{"formula": "Au₃ZnSb₂", "sg": "I4/mmm", "xc": "DFT (r2SCAN)", "Au 5d partial density of states at the Fermi level per eV per Au atom": 0.11, "Zn 3d partial density of states at the Fermi level per eV per Zn atom": 0.004, "Sb 5s partial density of states at the Fermi level per eV per Sb atom": 0.031, "Sb 5p partial density of states at the Fermi level per eV per Sb atom": 0.71}
{"formula": "La2CoPt3Si4", "sg": "P-4m2", "xc": "DFT (r2SCAN)", "La 5d partial density of states at the Fermi level per eV per La atom": 0.60, "La 4f partial density of states at the Fermi level per eV per La atom": 0.077, "Co 3d partial density of states at the Fermi level per eV per Co atom": 0.59, "Pt 5d partial density of states at the Fermi level per eV per Pt atom": 0.19, "Si 3p partial density of states at the Fermi level per eV per Si atom": 0.31}
{"formula": "Ca2Au4Zn5", "sg": "Fmmm", "xc": "DFT (r2SCAN)", "Ca 3d partial density of states at the Fermi level per eV per Ca atom": 0.58, "Au 5d partial density of states at the Fermi level per eV per Au atom": 0.060, "Zn 3d partial density of states at the Fermi level per eV per Zn atom": 0.008}
{"formula": "Pd2CuAu4", "sg": "C2/m", "xc": "DFT (r2SCAN)", "Pd 4d partial density of states at the Fermi level per eV per Pd atom": 0.28, "Cu 3d partial density of states at the Fermi level per eV per Cu atom": 0.10, "Au 5d partial density of states at the Fermi level per eV per Au atom": 0.080}
{"formula": "Sc₂OsRh", "sg": "Fm3̄m", "xc": "DFT (r2SCAN)", "Sc 3d partial density of states at the Fermi level per eV per Sc atom": 0.40, "Os 5d partial density of states at the Fermi level per eV per Os atom": 0.33, "Rh 4d partial density of states at the Fermi level per eV per Rh atom": 0.22}
{"formula": "KCrCl₂F", "sg": "P4/mmm", "xc": "r2SCAN+U", "Cr 3d partial density of states at the Fermi level per eV per Cr atom": 0.14, "Cl 3p partial density of states at the Fermi level per eV per Cl atom": 0.021, "F 2p partial density of states at the Fermi level per eV per F atom": 0.003}
{"formula": "Ti₄TaGe₃", "sg": "I4/mcm", "xc": "DFT (r2SCAN)", "Ti 3d partial density of states at the Fermi level per eV per Ti atom": 0.95, "Ta 5d partial density of states at the Fermi level per eV per Ta atom": 0.91, "Ge 4s partial density of states at the Fermi level per eV per Ge atom": 0.007, "Ge 4p partial density of states at the Fermi level per eV per Ge atom": 0.097}
{"formula": "Sc₄ZrN₅", "sg": "Immm", "xc": "DFT (r2SCAN)", "Sc 3d partial density of states at the Fermi level per eV per Sc atom": 0.18, "Zr 4d partial density of states at the Fermi level per eV per Zr atom": 0.39, "N 2p partial density of states at the Fermi level per eV per N atom": 0.049}
{"formula": "Rb₃In₂Bi₃", "sg": "Cmcm", "xc": "r2SCAN+rVV10", "In 5s partial density of states at the Fermi level per eV per In atom": 0.011, "In 5p partial density of states at the Fermi level per eV per In atom": 0.009, "Bi 6s partial density of states at the Fermi level per eV per Bi atom": 0.002, "Bi 6p partial density of states at the Fermi level per eV per Bi atom": 0.13}
{"formula": "Cs2HgCl", "sg": "Cmcm", "xc": "r2SCAN+rVV10", "Hg 5d partial density of states at the Fermi level per eV per Hg atom": 0.004, "Cl 3p partial density of states at the Fermi level per eV per Cl atom": 0.015}
{"formula": "Ti5AuAl2", "sg": "I4/mmm", "xc": "DFT (r2SCAN)", "Ti 3d partial density of states at the Fermi level per eV per Ti atom": 0.91, "Au 5d partial density of states at the Fermi level per eV per Au atom": 0.12, "Al 3p partial density of states at the Fermi level per eV per Al atom": 0.17}
{"formula": "NbBi₂", "sg": "I4/mcm", "xc": "r2SCAN+rVV10", "Nb 4d partial density of states at the Fermi level per eV per Nb atom": 1.29, "Bi 6s partial density of states at the Fermi level per eV per Bi atom": 0.073, "Bi 6p partial density of states at the Fermi level per eV per Bi atom": 0.26}
{"formula": "ScFeGa", "sg": "Imma", "xc": "DFT (r2SCAN)", "Sc 3d partial density of states at the Fermi level per eV per Sc atom": 0.78, "Fe 3d partial density of states at the Fermi level per eV per Fe atom": 0.64, "Ga 4s partial density of states at the Fermi level per eV per Ga atom": 0.020, "Ga 4p partial density of states at the Fermi level per eV per Ga atom": 0.23}
{"formula": "ZrIrGa", "sg": "Pnma", "xc": "DFT (r2SCAN)", "Zr 4d partial density of states at the Fermi level per eV per Zr atom": 0.66, "Ir 5d partial density of states at the Fermi level per eV per Ir atom": 0.32, "Ga 4s partial density of states at the Fermi level per eV per Ga atom": 0.028, "Ga 4p partial density of states at the Fermi level per eV per Ga atom": 0.33}
{"formula": "YAu6In", "sg": "C2/m", "xc": "DFT (r2SCAN)", "Y 4d partial density of states at the Fermi level per eV per Y atom": 0.63, "Au 5d partial density of states at the Fermi level per eV per Au atom": 0.075, "In 5s partial density of states at the Fermi level per eV per In atom": 0.12, "In 5p partial density of states at the Fermi level per eV per In atom": 0.44}
{"formula": "LuTiGe", "sg": "P4/nmm", "xc": "DFT (r2SCAN)", "Lu 5d partial density of states at the Fermi level per eV per Lu atom": 0.54, "Lu 4f partial density of states at the Fermi level per eV per Lu atom": 0.002, "Ti 3d partial density of states at the Fermi level per eV per Ti atom": 0.51, "Ge 4s partial density of states at the Fermi level per eV per Ge atom": 0.006, "Ge 4p partial density of states at the Fermi level per eV per Ge atom": 0.091}